Calculated properties

compound, symmetry, theory, remark, result
LiInGeTe₄, Pc, r2SCAN+rVV10, -, magnetic moment 0.00 μB/formula unit
C10H6Cl2CuI4N2, P-1, r2SCAN+D3(BJ)-ATM, -, total magnetic moment 1.0 μB/formula unit
Be₄Te₃Se, P4̄m2, r2SCAN, -, net moment per formula unit 0.00 μB
CaAg₂MnBr₆, R3̄, r2SCAN+U+rVV10, -, M_tot 0.00 μB per formula unit
Ba2VO4, I4/mmm, r2SCAN+rVV10, other calculations of this phase find no net moment, net magnetic moment 1.00 μB/formula unit
GdNi₄In, F4̄3m, PBEsol+SOC, -, total magnetic moment 6.92 μB/formula unit
ThPt₃, Pm3̄m, r2SCAN, -, magnetic moment 0.00 μB per formula unit
TmRu, Pm3̄m, r2SCAN, 4f moments left out, magnetic moment 0.00 μB per formula unit
TiNb₂Mn₃, P4/mmm, r2SCAN, -, net moment 0.47 μB/formula unit
MgBeTe₂, I4̄2d, r2SCAN+rVV10, -, total magnetic moment per formula unit 0.00 μB
K2NiF4-type rubidium tetrafluorozincate, -, r2SCAN+rVV10, -, net magnetic moment 0.00 μB/formula unit
Co₂AgAl, P6̄m2, r2SCAN, another spin order may be lower, total spin moment 2.97 μB/formula unit
lanthanum cobaltate, Imma, LDA, -, net moment per formula unit 0.00 μB
LaTi₂Ir₂, I4/mmm, r2SCAN, -, magnetic moment 0.00 μB per formula unit
YSbSe2, R-3m, r2SCAN+rVV10, -, magnetic moment per formula unit 0.00 μB
Mn2FeGa3, P4/mmm, LDA, other calculations of this phase find no net moment, M_tot 2.14 μB per formula unit
VFe₂B₂, Pmmn, PBE, -, total magnetic moment per formula unit 4.61 μB
grattarolaite (Fe₃O₃(PO₄)), -, PBE, -, total magnetic moment 0.00 μB/formula unit
Na₂HgSiS₄, I4̄, r2SCAN+rVV10, -, total magnetic moment 0.00 μB/formula unit
BaBS₃, P2₁/c, r2SCAN, -, net moment per formula unit 0.00 μB
Sc₂Fe₃Si₅, P4/mnc, r2SCAN, -, total magnetic moment per formula unit 0.00 μB
SrBe₃O₄, P6̄2c, r2SCAN+rVV10, -, total spin moment 0.00 μB/formula unit
YCI, C2/m, r2SCAN+rVV10, -, net moment per formula unit 0.00 μB
KCoFe(PO₄)₂, P2₁/c, r2SCAN+U, -, total spin moment 2.00 μB/formula unit
Bi₂SiO₄Cl₂, C2/c, r2SCAN+rVV10, -, magnetic moment per formula unit 0.00 μB
iron monoboride, Pnma, LDA (VWN), -, total magnetic moment per formula unit 1.08 μB
double perovskite Ba₂CaTeO₆, -, HSE06, -, total spin moment 0.00 μB per formula unit
Ba₂ReGeO₆, P3̄m1, PBE, another spin order may be lower, total magnetic moment per formula unit 2.81 μB
CoAlF₆, Cmm2, r2SCAN+U, -, net moment per formula unit 0.00 μB
PrCuAl₃, I4mm, r2SCAN, 4f moments left out, magnetic moment per formula unit 0.00 μB
SmMoO4Cl, C2/m, r2SCAN, 4f moments left out, magnetic moment 0.00 μB per formula unit
Ru₈SiGe₃, P6̄m2, optB88-vdW, another spin order may be lower, magnetic moment per formula unit 2.72 μB